Simulation summary

| Crystal | Symmetry | Method | Result |
|---|---|---|---|
| Au4 La1 Sr1 | #71 | DFT (r2SCAN) | unit cell volume 298.8 Å³; number of atoms in the cell 12 |
| wurtzite cadmium selenide | #186 | DFT (PBEsol) | unit cell volume 112.5 Å³; number of atoms in the cell 4; volume per atom 28.13 Å³ |
| Ce3 Ni4 Si4 | #71 | DFT (r2SCAN) | volume of the unit cell 379.9 Å³; number of atoms in the cell 22; volume per atom 17.27 Å³ |
| chalcopyrite silver aluminum selenide | - | DFT (r2SCAN) | unit cell volume (16 atoms) 393.9 Å³ |
| LiAuSb | P-43m | DFT-LDA | unit cell volume (12 atoms) 251.1 Å³ |
| Ga7 Mn1 Nd8 O24 | #2 | r2SCAN+U | volume of the unit cell 465.6 Å³; number of formula units Z 1 |
| Sn2TiSiO8 | Cmm2 | DFT (PBEsol) | cell volume (24 atoms) 253.9 Å³; volume per atom 10.58 Å³ |
| NdOsSi | P4/nmm | r2SCAN+rVV10 | conventional cell volume 123.0 Å³; number of atoms in the cell 6; volume per atom 20.50 Å³ |
| Cu1 Ni9 Te2 Tl1 Zn8 | #119 | DFT (r2SCAN) | unit cell volume (42 atoms) 604.0 Å³ |
| Ga1 In1 O3 | #161 | DFT-LDA | cell volume V (hexagonal axes, 30 atoms) 325.8 Å³ |
| Pd6 Si1 Te2 | #189 | DFT (PBE) | volume of the conventional unit cell 157.9 Å³; number of atoms in the cell 9 |
| hcp silver | - | DFT-LDA | conventional cell volume (2 atoms) 31.97 Å³ |